r²SCAN+rVV10 with HSE06 band edges run on Zn (0001) (P63/mmc)/Ar (111) (Fm-3m) Schottky contact (remark: this method failed a lab check: a barrier's change between two metals on one substrate) finished: electron barrier = 3.65 eV, hole barrier = 6.76 eV
r²SCAN with HSE06 band edges run on Si (100)/Gd3Si5 interface, with Te segregation (remark: this method failed its lab check; 4f levels left out) finished: electron barrier = 0.78 eV, hole barrier = 0.34 eV
HSE06 run on O as an interstitial at the interface of NiGe(001) on Ge(001), 1.03×10¹⁴ per cm² (remark: another sort of site lies lower; the Fermi level reaches a band edge; an idealized interface; the same calculation in r2SCAN failed its lab check) finished: electron barrier = 0.68 eV, hole barrier = 0.06 eV
r²SCAN with HSE06 band edges run on AlGaN2 (10-10)/LaPt5 interface (remark: this method failed its lab check) finished: electron barrier = 2.36 eV, hole barrier = 1.83 eV
r²SCAN with HSE06 band edges run on YTe on GaN(000-1) (remark: this method failed its lab check) finished: electron barrier = 0.04 eV, hole barrier = 3.12 eV
r²SCAN+rVV10 with HSE06 band edges run on Cr2AlC (0001) (P63/mmc)/InSe (0001) (P-6m2) Schottky contact, coincidence cell 2 (remark: this method failed a lab check: a barrier's change between two metals on one substrate) finished: electron barrier = 0.594 eV, hole barrier = 0.507 eV
r²SCAN+rVV10 with HSE06 band edges run on Nb3B4 (001) (Immm)/BaSrTi2O6 (100) (I4mm) [perovskite (110)] Schottky contact (remark: this method failed a lab check: a barrier's change between two metals on one substrate) finished: electron barrier = 0.08 eV, hole barrier = 3.23 eV
r²SCAN+rVV10 with HSE06 band edges run on monolayer phosphorene on Re(10-10) (remark: this method failed a lab check: a barrier's change between two contacts, against spectra) finished: electron barrier = 0.70 eV, hole barrier = 0.817 eV